DFT (r2SCAN) predicts that ZrMoP (space group No. 189) has an isochoric molar heat capacity at 50 K of 9.3 J/(mol K), an isochoric molar heat capacity at 100 K of 33.6 J/(mol K), an isochoric molar heat capacity at 200 K of 58.2 J/(mol K), an isochoric molar heat capacity at 298 K of 66.6 J/(mol K), an isochoric molar heat capacity at 600 K of 72.6 J/(mol K) and an isochoric molar heat capacity at 1000 K of 74.1 J/(mol K).

DFT (r2SCAN) gives chalcopyrite silver indium disulfide (AgInS2) (space group No. 122) an isochoric molar heat capacity at 50 K of 37.6 J/(mol K), an isochoric molar heat capacity at 100 K of 61.6 J/(mol K), an isochoric molar heat capacity at 200 K of 85.2 J/(mol K), an isochoric molar heat capacity at 298 K of 92.4 J/(mol K), an isochoric molar heat capacity at 600 K of 98.0 J/(mol K) and an isochoric molar heat capacity at 1000 K of 99.2 J/(mol K).

r2SCAN+rVV10 gives TlDyTe₂ (space group No. 166) a phonon entropy Sph(50 K) of 46.8 J/(mol K), a phonon entropy Sph(100 K) of 100.4 J/(mol K), a phonon entropy Sph(200 K) of 164.8 J/(mol K), a phonon entropy Sph(298 K) of 204.0 J/(mol K), a phonon entropy Sph(600 K) of 273.2 J/(mol K) and a phonon entropy Sph(1000 K) of 324.0 J/(mol K).

DFT (r2SCAN) predicts that BaLa₂VN₄ (space group No. 63) has an energy above hull (E_hull) of 86 meV per atom, an E_coh of 5.57 eV atom⁻¹, a total density of states (TDOS) at EF of 0.40 per eV per atom, a Sommerfeld parameter γ from the bare DOS at EF of 7.52 mJ/(mol K²) and a density of 6.09 g/cc.